PdRh2NiMn4 (P4/mmm) / r2SCAN meta-GGA / unit cell volume (Z = 1): 111.3 Å³
Hf2W3Ti3Si8 (Pmm2) / DFT (PBE) / unit-cell volume (16 atoms): 250.3 Å³
ZrCaGeO5 (C2/c) / DFT (PBE) / unit cell volume (32 atoms): 442.2 Å³
InCr2TaB4 (Pmmm) / PET-OMat-S (machine-learned potential) / unit cell volume: 83.44 Å³ / number of formula units Z: 1
GeBi2Sb2Se7 (P-3m1) / rev-vdW-DF2 / unit-cell volume (12 atoms): 325.2 Å³ / volume per atom: 27.10 Å³
H8P2ClF (F-43m) / HSE06 hybrid DFT / unit cell volume: 540.9 Å³ / number of formula units Z: 4
Ba6Bi3O2 (I4/mmm) / r2SCAN+rVV10 / unit cell volume (Z = 2): 798.2 Å³
SnMg2S3 (Immm) / MACE-MPA-0+D3(BJ) (machine-learned potential) / cell volume V (Z = 2): 236.7 Å³ / volume per atom: 19.72 Å³
Ta6CN2 (P-31m) / MS-PBEl / unit-cell volume (9 atoms): 120.5 Å³
SrRhO6Cl (P312) / HSE06 hybrid DFT (remark: doubtful: two programs disagree under PBEsol) / conventional cell volume: 110.6 Å³ / number of formula units Z: 1
Tb2SeS (R3m) / r2SCAN meta-GGA / unit cell volume (hexagonal axes): 274.0 Å³ / number of formula units Z: 3
Zn2SeS (R3m) / r2SCAN meta-GGA / unit cell volume (hexagonal axes): 253.6 Å³ / number of atoms in the cell: 12